Simulation summary

Q: What does r²SCAN give for CaRh3Si2 (Imma) (no spin)?
A: The bulk modulus B is 166 GPa.

Task: estimate the PET-OMat-S (machine-learned potential) result for delta-NbH2 (+1.2% uniaxial strain along [001]).
Answer: lowest Γ-point phonon frequency excluding acoustic modes (imaginary reported as negative) 1073 1/cm

Q: What does r²SCAN give for Ba3NiPuO6 (R-3c)?
A: The crystallographic density Dx is 7.54 g/cc, the energy relative to competing phases is 31 meV atom⁻¹ and the cohesive energy of the solid is 5.56 eV per atom.

Task: estimate the AM05 result for cooperite (PtS).
Answer: calculated band gap Eg 0.30 eV
In experiments on it, the band gap is 0.64 eV (thermal gap).

Task: estimate the PET-OMAD-S (machine-learned potential) result for 3C-SiC (+1.8% shear strain between [001] and [110]).
Answer: strain-induced change in total energy 2.324 meV atom⁻¹ and tangential stress 4.006 GPa

Task: estimate the PET-MAD-S 1.6 (machine-learned potential) result for TaVC2 (P-6m2).
Answer: lowest Γ-point phonon frequency excluding acoustic modes (imaginary reported as negative) 209.0 1/cm

Q: What does HSE give for Na2CuAs (P63/mmc)?
A: The calculated band gap Eg is 0.22 eV.

Task: estimate the GGA-PBEsol result for NbC (P-6m2) (on the lattice of NbN).
Answer: elastic tensor component C13 188.3 GPa, elastic tensor component C33 842.8 GPa, elastic tensor component C44 66.80 GPa, Hill-averaged Poisson ratio 0.339, polycrystalline longitudinal sound velocity 8.123 km s⁻¹ and shear sound speed (polycrystalline) 4.007 km s⁻¹
Experiment gives unstrained NbC (fcc, Fm-3m) a Poisson's ratio of 0.21.

Task: estimate the GGA-PBEsol result for ordered Mg0.5Zn0.5O (P-6m2) (-2% biaxial strain in the (0001) plane).
Answer: lattice constant a 3.406 Å, c-axis lattice parameter 4.363 Å, crystallographic density Dx 4.611 g/cc, nearest-neighbor distance averaged over all atoms 1.966 Å, shortest O nearest-neighbour distance 1.966 Å and longest O–neighbour distance in the first coordination sphere 2.182 Å

Task: estimate the r²SCAN result for an atomically thin sheet of B2S2Te.
Answer: electronic density of states near the Fermi level (within about 0.2 eV) 0.293 states/eV per atom

Q: What does GGA-PBEsol give for Ru3Ga (I4/mmm)?
A: The electronic density of states near the Fermi level (within about 0.2 eV) is 1.175 states/eV per atom and the mean Fermi speed is 3.493 10⁵ m/s.

Q: What does r²SCAN's bands fitted to HSE06's (with spin-orbit coupling) give for LuAgTe2 (P3m1) (temperature: 300, bands: hse06, carriers: electrons, doping: 19)?
A: The Eg of the adopted band structure in HSE06 with spin-orbit interaction is 1.46 eV.

Task: estimate the r²SCAN+rVV10 result for LiSrBiTe (P4/nmm).
Answer: crystallographic density Dx 6.08 g/cc, energy relative to competing phases 25 meV atom⁻¹, cohesive energy of the solid 3.36 eV per atom and density of states at the Fermi level 0.17 per eV per atom

Q: What does r²SCAN give for Pb3In2Se6 (C2/m)?
A: The calculated band gap Eg is 0.14 eV.

Q: What does r²SCAN give for Nb2In2Pb13S3 (P-6m2)?
A: The atomic volume is 27.2 Å³/atom.

Task: estimate the r²SCAN result for β-TeO3.
Answer: electron Fröhlich coupling constant α 1.48, Eb of the large electron polaron 105.6 meV, Fröhlich αh 4.49, binding energy of the large hole polaron 335.7 meV, mode-averaged longitudinal polar-optical phonon energy 70 meV and high-frequency dielectric constant ε∞ used in the polaron model 4.54